Ti2MnCu in P4/mmm by DFT-r2SCAN -> ρλ along the worst axis 8.25 ×10⁻¹⁶ Ω m², spin polarization of the current 41 %
Ba4Mo3O10 in I4/mmm by DFT-r2SCAN -> mass density 6.81 g cm⁻³, ΔE vs. competing phases 2 meV/atom, energy of cohesion 5.81 eV per atom, electronic density of states at the Fermi level N(EF) 0.29 per eV per atom
BiSbTe3 in R3m, at 300 K by r2SCAN+rVV10 -> lattice thermal conductivity 1.4 W/(m·K), isotopically pure κph 1.4 W/(m·K), κph with boundary scattering for 100 nm grains 1.1 W/(m·K), lattice thermal diffusivity 1.2 mm²/s, isochoric volumetric heat capacity 1.20 MJ/(m³ K), heat-capacity-weighted anharmonic linewidth (% of frequency) 2.8; vs measured: BiSbTe3 (R-3m): thermal conductivity = 1 W/(m K) (lattice part, p-type)
AuCu3 on InGaP2(001) by DFT-r2SCAN -> areal energy density of the interface 0.79 J/m2